DFT results

With mBJ, we obtain for sodalite-type Sr4Al6O12S a calculated smallest valence-to-conduction band gap at the same k-point of 5.812 eV.

Calculations on monoclinic InBi4 (C2/m) with r²SCAN+rVV10 (remark: metallic, and in good metals electrons carry most of the heat) yield a longitudinal acoustic velocity of 1.96 km s⁻¹, a shear sound velocity of 0.80 km s⁻¹, an average sound velocity of 0.91 km s⁻¹, a Debye temperature TD of 83 K and a κph,min of 0.19 W/(m K).